Calculated properties

crystal; symmetry; method; total spin moment [μB/formula unit]
O7Si2UYb; C2; r2SCAN+U; 2.00
Cu2ZnAl; Fm-3m; GGA-PBE; 0.00
MoPt2Co; P4/mmm; LDA+SOC; 2.08
FeSi2; Fmmm; RPBE; 0.00